{"compound": "monoclinic SbSe2", "space_group": "C2/m, no. 12", "system": "Cl_Se, on the 4i (0.35, 0, 0.4) site", "method": "hybrid DFT (HSE06)", "transition level above valence band (+1/0) [eV]": 1.21, "transition level below conduction band (+1/0) [eV]": 0.00}
{"compound": "a-Zr–Al–O (18.2 at.% Zr, 18.2 at.% Al and 63.6 at.% O)", "system": "Na_i, mean of the individual site values", "method": "hybrid DFT (HSE06)", "remark": "this method failed its lab check; a learned potential made the glass; the carrier often lies away from the defect", "transition level above valence band (+1/0) [eV]": 4.49, "transition level below conduction band (+1/0) [eV]": 0.79}